Calculations on As replacing N in orthorhombic Si2ON2 (disilicon dinitride oxide) (Cmc21) with HSE06 (remark: further charges may be stable) yield a ZPL energy for electron capture by the +1 charge state of 5.69 eV, a lattice reorganization energy λ (e⁻ capture, initial q = +1) of 1.02 eV, a ⟨ħω⟩ (e⁻ capture, initial q = +1) of 73 meV, a lower-bound Huang-Rhys factor for capture of an electron by the defect with charge +1 of 14.0, a classical NMP barrier (e⁻ capture, initial charge state +1) of 5.31 eV and a free-to-bound emission peak (radiative electron capture, initial q = +1) of 4.66 eV. Calculations on the Si vacancy in tetragonal AgAlSiSe4 (I-4) with r2SCAN+rVV10 with HSE06 band edges (remark: further charges may be stable) yield a ZPL energy for electron capture by the 0 charge state of 1.72 eV, a lattice reorganization energy λ (e⁻ capture, initial q = 0) of 0.90 eV, a ⟨ħω⟩ (e⁻ capture, initial q = 0) of 17 meV, a lower-bound Huang-Rhys factor for capture of an electron by the defect with charge 0 of 52.4, a classical NMP barrier (e⁻ capture, initial charge state 0) of 0.19 eV and a free-to-bound emission peak (radiative electron capture, initial q = 0) of 0.82 eV. Calculations on Gd at a substitutional site in cubic C (carbon) (Fd-3m) with HSE06 yield a ZPL energy for electron capture by the 0 charge state of 2.91 eV, a ⟨ħω⟩ (e⁻ capture, initial q = 0) of 68 meV and an emission FWHM at 300 K for electron capture in charge state 0 of 0.41 eV. With r2SCAN with HSE06 band edges, we obtain for N replacing S in triclinic Lu5GaS9 (P-1) (Wyckoff position 2i (0.48, 0.33, 0.04)) a ZPL energy for electron capture by the 0 charge state of 2.43 eV, a lattice reorganization energy λ (e⁻ capture, initial q = 0) of 0.50 eV, a ⟨ħω⟩ (e⁻ capture, initial q = 0) of 25 meV, a lower-bound Huang-Rhys factor for capture of an electron by the defect with charge 0 of 20.0, a classical NMP barrier (e⁻ capture, initial charge state 0) of 1.87 eV and a free-to-bound emission peak (radiative electron capture, initial q = 0) of 1.93 eV. With HSE06, we obtain for the C interstitial in monoclinic Al7BN8 (Cm) a ZPL energy for electron capture by the +1 charge state of 2.59 eV, a lattice reorganization energy λ (e⁻ capture, initial q = +1) of 1.28 eV, a ⟨ħω⟩ (e⁻ capture, initial q = +1) of 104 meV and a lower-bound Huang-Rhys factor for capture of an electron by the defect with charge +1 of 12.3. With HSE06, we obtain for B replacing Si in β-silicon nitride a ZPL energy for electron capture by the 0 charge state of 4.93 eV, a lattice reorganization energy λ (e⁻ capture, initial q = 0) of 0.89 eV, a ⟨ħω⟩ (e⁻ capture, initial q = 0) of 93 meV, a lower-bound Huang-Rhys factor for capture of an electron by the defect with charge 0 of 9.6, a classical NMP barrier (e⁻ capture, initial charge state 0) of 4.55 eV and a free-to-bound emission peak (radiative electron capture, initial q = 0) of 4.04 eV. With r2SCAN with HSE06 band edges, we obtain for Mg replacing Al in monoclinic YAl7N8 (Cm) (Wyckoff position 2a (0.1, 0, 0.67)) (remark: further charges may be stable) a ZPL energy for electron capture by the 0 charge state of 3.53 eV, a lattice reorganization energy λ (e⁻ capture, initial q = 0) of 0.61 eV, a ⟨ħω⟩ (e⁻ capture, initial q = 0) of 70 meV, a lower-bound Huang-Rhys factor for capture of an electron by the defect with charge 0 of 8.7, a classical NMP barrier (e⁻ capture, initial charge state 0) of 3.54 eV and a free-to-bound emission peak (radiative electron capture, initial q = 0) of 2.93 eV.